Simulation summary

K₃AlSb₂ (Ibam, orthorhombic) by r2SCAN → total spin moment 0.00 μB per formula unit
Hf₅Pt₂Cu₃In₃Sn₂ (C2, monoclinic) by r2SCAN+rVV10 → total spin moment 0.00 μB per formula unit
PrMgCu₂ (R3̄m, rhombohedral) by r2SCAN (remark: 4f moments left out) → total spin moment 0.00 μB per formula unit
rhombohedral BiAlO3 (R3c) by r2SCAN+rVV10 → total spin moment 0.00 μB per formula unit
Ti₂Cu₃ (Cmcm, orthorhombic) by r2SCAN → total spin moment 0.00 μB per formula unit
AgZn2AlSe3S (Cm) by r2SCAN+rVV10 → total spin moment 0.00 μB per formula unit
Na₂MgSn (P6₃/mmc, hexagonal) by r2SCAN+rVV10 → total spin moment 0.00 μB per formula unit
MnPdTe₂ (P3̄m1, trigonal) by PBE → total spin moment 3.47 μB per formula unit
LiSrAlP₂ (I4̄m2, tetragonal) by r2SCAN → total spin moment 0.00 μB per formula unit
AgCrTiS4 (P2) by r2SCAN → total spin moment 0.00 μB per formula unit
SrPd6P2 (Pa-3) by r2SCAN → total spin moment 0.00 μB per formula unit
ZrCoCu4 (F-43m) by WC → total spin moment 0.49 μB per formula unit
Na₃Bi₂NpTe₆ (C2/m, monoclinic) by r2SCAN+rVV10 → total spin moment 0.00 μB per formula unit
YInSe₃ (R3m, rhombohedral) by rev-vdW-DF2 → total spin moment 0.00 μB per formula unit
Ba₃Al₅ (P6₃/mmc, hexagonal) by r2SCAN → total spin moment 0.00 μB per formula unit
Ti2Se5 (R-3m) by r2SCAN+rVV10 (remark: the magnetic order is undecided) → total spin moment 0.08 μB per formula unit
Sc₄IrIn₃ (P4/mmm, tetragonal) by PBEsol (remark: the magnetic order is undecided) → total spin moment 0.00 μB per formula unit
Cr₁₅Ta₁₆TeO₈₈ (R3m, rhombohedral) by r2SCAN+rVV10 → total spin moment 0.00 μB per formula unit
NaBF4 (I41/a) by r2SCAN+rVV10 → total spin moment 0.00 μB per formula unit
Li2NdCuOSeS (P4/nmm) by r2SCAN+rVV10 (remark: 4f moments left out) → total spin moment 0.00 μB per formula unit
CuAl₂O₄ (Imma, orthorhombic) by r2SCAN+U → total spin moment 0.00 μB per formula unit
PdNi₂Zn (P4/mmm, tetragonal) by HSE06 (remark: another spin order may be lower) → total spin moment 1.78 μB per formula unit
In₂MnZr₂S₆ (C2/m, monoclinic) by HSE06 (remark: not the ground state) → total spin moment 5.00 μB per formula unit
Ba₂CeN₂ (R3̄m, rhombohedral) by r2SCAN+rVV10 → total spin moment 0.00 μB per formula unit
chalcostibite-type CuSbSe₂ by r2SCAN+rVV10 → total spin moment 0.00 μB per formula unit
Ag₂GeTe₃ (Imm2, orthorhombic) by r2SCAN+rVV10 → total spin moment 0.00 μB per formula unit
Mg₂RuPdIn₂ (P4₂/nnm, tetragonal) by r2SCAN → total spin moment 0.00 μB per formula unit
TiTa₂WIr₄ (P4/mmm, tetragonal) by PBE → total spin moment 0.00 μB per formula unit
PtNi2 (I4/mmm) by PBEsol → total spin moment 1.65 μB per formula unit
Sr4PtSe3 (Pm-3m) by r2SCAN+rVV10 → total spin moment 0.00 μB per formula unit
ThCr2Si2-type BaPd₂As₂ by r2SCAN → total spin moment 0.00 μB per formula unit
MoW2FeS4 (P-1) by PBEsol (remark: another spin order may be lower) → total spin moment 3.33 μB per formula unit